First-principles data

As2 Ir1 La1 Pd1 (P4/nmm, No. 129)
functional: r²SCAN
DOS at the Fermi level (SOC included): 0.39 per eV per atom

amorphous Si93Ca7 oxynitride with 51% N
functional: r2SCAN+rVV10
remark: a learned potential made the glass; this method failed its lab check; its conductivities tend to be low
Allen-Feldman thermal conductivity at 300 K: 1.06 W/(m·K)
D$_{th}$ at 300 K: 0.556 mm²/s